With r2SCAN+rVV10, we obtain for BiSc4Te3 (space group Cmmm) (remark: metallic, and in good metals electrons carry most of the heat) a bulk-to-shear modulus ratio of 1.91, a longitudinal sound velocity vL of 4.30 km s⁻¹, a transverse elastic wave velocity vt of 2.39 km s⁻¹, an average speed of sound of 2.66 km s⁻¹, a Debye temperature of 269 K and a minimal lattice thermal conductivity (k_min) of 0.58 W m-1 K-1.
Calculations on Bi12InPt4 (space group Im-3) with r2SCAN+rVV10 (remark: metallic, and in good metals electrons carry most of the heat) yield a bulk-to-shear modulus ratio of 3.52, a longitudinal sound velocity vL of 3.02 km s⁻¹, a transverse elastic wave velocity vt of 1.37 km s⁻¹, an average speed of sound of 1.55 km s⁻¹, a Debye temperature of 151 K and a minimal lattice thermal conductivity (k_min) of 0.34 W m-1 K-1.